{"formula": "CaAl₄", "sg": "No. 139", "xc": "r²SCAN", "root mean square Fermi speed [×10⁶ m/s]": 0.80, "coupling weighted logarithmic mean phonon energy [meV]": 15, "coupling weighted root mean square phonon energy [meV]": 22, "lambda times mean square phonon energy [meV²]": 200, "phonon energy below which half of lambda lies [meV]": 14, "highest phonon energy [meV]": 50}
{"formula": "SrWO₄", "sg": "No. 13", "case": "ε_[001] = +3%, uniaxial", "xc": "HSE06+BSE", "binding energy of the lowest direct exciton [eV]": 1.339, "energy of the lowest bright exciton [eV]": 3.675, "refractive index at 589 nm with excitons": 2.087, "lab value": "unstrained SrWO4 (scheelite, I41/a): refractive index 1.9267 (single crystal, at 435.8 nm, in the basal plane, minimum deviation prism)"}
{"formula": "Ta₂O₅", "sg": "No. 51", "xc": "HSE06", "computed band gap [eV]": 3.50, "lab value": "Ta2O5 (phase not stated): band gap 4.0 eV"}
{"formula": "CmIr₂", "sg": "No. 227", "xc": "r²SCAN", "elastic constant (C11) [GPa]": 296, "elastic constant (C12) [GPa]": 164, "elastic constant (C44) [GPa]": 100}
{"formula": "Na₂Mn₃O₇", "sg": "No. 2", "xc": "PBEsol+DMFT at 600 K", "magnetic ions' share of the states at the poorer edge of the gap by DMFT, taken as 0 if there is no gap or a wide band sets it [%]": 51}
{"formula": "Sn₃GeS₄", "sg": "No. 146", "xc": "r2SCANh", "formation energy [eV/atom]": -0.40}
{"formula": "CdInBr3", "sg": "Pnma", "xc": "r²SCAN", "density [g/cm³]": 4.99, "cohesive energy [eV/atom]": 2.44}
{"formula": "C₈H₈Br₂F₂", "sg": "No. 14", "xc": "r2SCAN+rVV10", "electrons per atom (filled shells, F 2p)": 5.3, "band centre from the valence band top (filled shells, F 2p) [eV]": -5.26}
{"formula": "NaPtAuO₄", "sg": "No. 74", "xc": "r²SCAN", "formation energy [eV/atom]": -0.71}
{"formula": "Al2O3", "sg": "Pnnm", "xc": "r2SCAN, of the electrons alone, at long wavelengths", "birefringence": 0.004, "refractive index": 1.689, "lab value": "Al2O3 (phase not stated): size of the birefringence 0.008; Al2O3 (sapphire, R-3c): refractive index 1.755 (single crystal, at 1010 nm, slightly birefringent)"}
{"formula": "Ti₅S₈", "sg": "No. 6", "xc": "r2SCAN+rVV10", "elastic constant (C44) [GPa]": 12.9, "elastic constant (C55) [GPa]": 13.0, "elastic constant (C66) [GPa]": 60.9, "elastic constant (C15) [GPa]": 1.6, "elastic constant (C25) [GPa]": -0.8, "elastic constant (C35) [GPa]": -0.3}
{"formula": "TiTaMoCo", "sg": "No. 99", "xc": "r²SCAN", "states at Fermi level with spin-orbit coupling [per eV per atom]": 0.71}
{"formula": "Ti₂NbGa₄", "sg": "No. 139", "xc": "r²SCAN", "absorption of a small sphere in water (400 to 700 nm) [μm²/μm³]": 12, "absorption of a small sphere in water (700 to 1350 nm) [μm²/μm³]": 5.0}
{"formula": "MgAlCrO4", "sg": "Imma", "xc": "r2SCAN+U", "net magnetic moment [μB/atom]": 0.00}
{"formula": "YbCuAl", "sg": "No. 189", "xc": "r²SCAN", "states at the Fermi level per eV per atom of its element (Yb 5d)": 0.73, "states at the Fermi level per eV per atom of its element (Yb 4f)": 1.26, "states at the Fermi level per eV per atom of its element (Cu 3d)": 0.10, "states at the Fermi level per eV per atom of its element (Al 3p)": 0.60}
{"formula": "Pt4AgTiCu4", "sg": "Pmmm", "case": "-4.5% biaxial strain in the (100) plane, other dimensions held", "xc": "r²SCAN", "lowest optical phonon at the zone centre (negative if imaginary) [cm⁻¹]": 51.51}
{"formula": "Sr₂SiCN₄", "sg": "No. 12", "xc": "r²SCAN", "hole mass (harmonic mean over directions) [m_e]": 1.322}
{"formula": "LaIr₃Cu₂", "sg": "No. 191", "xc": "HSE06", "computed band gap [eV]": 0.00}
{"formula": "Ag₂ZnHfTe₄", "sg": "No. 82", "xc": "SevenNet-l3i5 (machine-learned potential)", "volume [Å³/atom]": 33.3}
{"formula": "CdAl₄Sb₄S", "sg": "No. 160", "xc": "r2SCAN+rVV10", "elastic constant (C11) [GPa]": 102, "elastic constant (C12) [GPa]": 36.8, "elastic constant (C13) [GPa]": 31.9, "elastic constant (C33) [GPa]": 109, "elastic constant (C44) [GPa]": 24.6, "elastic constant (C14) [GPa]": -8.7}
{"formula": "AcSBr", "sg": "No. 129", "case": "ε_[001] = -1.2%, uniaxial", "xc": "GGA-PBEsol", "lowest optical phonon at the zone centre (negative if imaginary) [cm⁻¹]": 63.33, "mean electronic relative permittivity": 5.055, "long-wavelength refractive index (mean over directions)": 2.248, "birefringence (extraordinary less ordinary index)": -0.102}
{"formula": "Sc2Pd3Sn", "sg": "P-3m1", "xc": "r²SCAN", "field gradient Vzz (Sn) [×10²¹ V/m²]": 0.55, "field gradient's asymmetry (Sn)": 0.00}
{"formula": "TaMo3", "sg": "Fm-3m", "xc": "r²SCAN", "lattice constant a [Å]": 6.364, "density [g/cm³]": 12.08, "mean distance to the nearest neighbour [Å]": 2.756, "shortest distance between two atoms [Å]": 2.756}
{"formula": "Ag₅Al₇", "sg": "No. 38", "xc": "r²SCAN", "shear modulus [GPa]": 29.4, "Young's modulus [GPa]": 80.2, "Poisson ratio": 0.37, "density [g/cm³]": 6.14, "hydrostatic bulk modulus [GPa]": 98.5, "universal anisotropy index": 1.8}
{"formula": "Zn₂NiV₃O₈", "sg": "No. 5", "xc": "r2SCAN+U", "elastic constant (C44) [GPa]": 60.3, "elastic constant (C55) [GPa]": 54.1, "elastic constant (C66) [GPa]": 48.1, "elastic constant (C15) [GPa]": -18.4, "elastic constant (C25) [GPa]": 12.3, "elastic constant (C35) [GPa]": -1.6}
{"formula": "InAlSTe", "sg": "No. 6", "case": "+1% equibiaxial strain in (001)", "xc": "PET-OMAD-S+D3(BJ) (machine-learned potential)", "energy relative to the unstrained cell [meV/atom]": 0.904, "mean in-plane stress, positive in tension [GPa]": 0.598}
{"formula": "Cs₂USe₃", "sg": "No. 63", "xc": "r2SCAN+rVV10", "sizes of spin moments (with spin-orbit coupling, U) [μB]": 1.77}
{"formula": "Au2Pb5", "sg": "R-3m", "case": "at 0.5 GPa", "xc": "HSE06", "density of states within about 0.2 eV of the Fermi level [states/eV per atom]": 0.425}
{"formula": "LaZn₂AlSi", "sg": "No. 44", "xc": "r²SCAN", "shear modulus [GPa]": 54.3, "Young's modulus [GPa]": 134, "Poisson ratio": 0.24, "density [g/cm³]": 5.66, "hydrostatic bulk modulus [GPa]": 84.3, "universal anisotropy index": 0.21}
{"formula": "ZnSnSbP", "sg": "Cc", "xc": "r2SCAN+rVV10", "mean electron effective mass [m_e]": 0.10}
{"formula": "KCrUO₆(NO₃)", "sg": "No. 14", "xc": "HSE06", "computed band gap [eV]": 3.93}
{"formula": "AcPtI", "sg": "P-3m1", "xc": "r2SCAN+rVV10 shifted to the HSE06 gap", "computed onset above band gap [eV]": 0.22, "onset of direct absorption at 10 per μm [eV]": 1.21, "direct absorption at 589 nm [per μm]": 35, "efficiency of an ideal solar cell 0.5 μm thick by direct absorption [%]": 25.0}